Calculated properties

[HSE06] tetragonal CeLi2In (P4/mmm, No. 123) (remark: doubtful: it includes the strain energy of another functional's geometry): formation energy from the elements = -0.1 eV/atom
[HSE06] tetragonal TmBi2O4Cl (P4/mmm, No. 123), p-type carriers: thermopower at 900 K for a doping level of 1e+18 cm⁻³ = 730 uV/K, thermopower at 900 K for a doping level of 1e+19 cm⁻³ = 532 uV/K, thermopower at 900 K for a doping level of 1e+20 cm⁻³ = 337 uV/K, thermopower at 900 K for a doping level of 1e+21 cm⁻³ = 163 uV/K
[r²SCAN] PdSn(BO3)2 (P-1): distance between the nearest boron and oxygen atoms = 1.34 angstrom, distance between the nearest tin and oxygen atoms = 1.98 angstrom, distance between the nearest palladium and oxygen atoms = 2.05 angstrom
[HSEsol] orthorhombic Rb2Cu2HfS4 (C222, No. 21), -1.5% [001] uniaxial strain (remark: without LO-TO splitting): highest Γ-point phonon frequency = 396 1/cm